Computed values

1. 10^20.35 cm⁻³ Be-doped GaAs from growth at 900 °C and anion share 0.5: VASP (PBEsol with hybrid band edges) (remark: in holes, at the solubility limit) log₁₀(doping limit/cm⁻³) 20.10
2. 10^17.9 cm⁻³ Ga-doped germanium grown at a temperature of 750 °C: VASP (PBEsol) (remark: in holes, at the solubility limit) log₁₀(doping limit/cm⁻³) 20.87
3. 10^16.7 cm⁻³ Ga-doped silicon grown at a temperature of 1100 °C: VASP (PBEsol with hybrid band edges) (remark: in holes, at the solubility limit) log₁₀(doping limit/cm⁻³) 19.88
4. 10^17.75 cm⁻³ As-doped CdTe from growth at 1000 °C and anion share 0.2: VASP (PBEsol with hybrid band edges) (remark: in holes, at the solubility limit) log₁₀(doping limit/cm⁻³) 18.41
5. CuGaSe2–CuGaS2 mixed crystal with 40% CuGaS2 and Zn impurities at a density of 10^20.7 cm⁻³ (growth conditions: 950 °C, anion share 1, copper share 1): VASP (PBEsol) (remark: in holes, at the solubility limit) log₁₀(doping limit/cm⁻³) 21.06
6. 10^18 cm⁻³ Sb-doped MoTe2 from growth at 650 °C and anion share 0.3: VASP (PBEsol) (remark: in holes, at the solubility limit) log₁₀(doping limit/cm⁻³) 18.45
7. solid solution of 15 mol% CdTe in ZnTe, P-doped at a level of 10^19.35 cm⁻³, after growth at 1000 °C with anion share 0.2: our DFT code (r²SCAN) (remark: in holes, at the solubility limit) log₁₀(doping limit/cm⁻³) 20.38
8. 10^19.05 cm⁻³ Be-doped BP from growth at 1100 °C and anion share 1: VASP (PBEsol with hybrid band edges) (remark: in holes, at the solubility limit) log₁₀(doping limit/cm⁻³) 18.03
9. Ge, doped with 10^20.07 cm⁻³ Al, grown at 850 °C: VASP (PBEsol) (remark: in holes, at the solubility limit) log₁₀(doping limit/cm⁻³) 20.77
10. 10^17.2 cm⁻³ P-doped CdTe from growth at 1000 °C and anion share 0.1: our DFT code (r²SCAN) (remark: in holes, at the solubility limit) log₁₀(doping limit/cm⁻³) 20.01
11. 10^19.1 cm⁻³ P-doped ZnTe from growth at 1000 °C and anion share 0.2: our DFT code (r²SCAN) (remark: in holes, at the solubility limit) log₁₀(doping limit/cm⁻³) 20.45
12. GaAs grown in a hydrogen ambient (10^−4 bar, 1000 °C, anion share 0) with Mg at a doping level of 10^17.3 cm⁻³ and given a post-growth anneal at 600 °C: VASP (PBEsol) (remark: in holes, at the solubility limit) log₁₀(doping limit/cm⁻³) 19.75
13. GaAs with 35% AlAs, doped with 10^19 cm⁻³ Be, grown at 875 °C with anion share 0.6: HSE (33% exact exchange) defect energies in mass action (remark: in holes, at the solubility limit) log₁₀(doping limit/cm⁻³) 19.65
14. WSe2, doped with 10^20.6 cm⁻³ Nb, grown at 1100 °C with anion share 0: our DFT code (r²SCAN) (remark: in holes, at the solubility limit) log₁₀(doping limit/cm⁻³) 21.00
15. SnS, doped with 10^19.7 cm⁻³ Na, grown at 500 °C with anion share 1: HSE (33% exact exchange) defect energies in mass action (remark: in holes, at the solubility limit) log₁₀(doping limit/cm⁻³) 19.78